Computed values

Sr2ScAlS5 (Cmc21), n-type conduction
functional: HSE06 + spin-orbit coupling
Seebeck coefficient α for a doping density of 1e+18/cm³ at 600 K: -545 uV/K
Seebeck coefficient α for a doping density of 1e+19/cm³ at 600 K: -348 uV/K
Seebeck coefficient α for a doping density of 1e+20/cm³ at 600 K: -166 uV/K
Seebeck coefficient α for a doping density of 1e+21/cm³ at 600 K: -31 uV/K

scheelite-type RbReO4, n-type conduction
functional: r²SCAN + spin-orbit coupling
Seebeck coefficient α for a doping density of 1e+18/cm³ at 600 K: -752 uV/K
Seebeck coefficient α for a doping density of 1e+19/cm³ at 600 K: -553 uV/K
Seebeck coefficient α for a doping density of 1e+20/cm³ at 600 K: -357 uV/K
Seebeck coefficient α for a doping density of 1e+21/cm³ at 600 K: -176 uV/K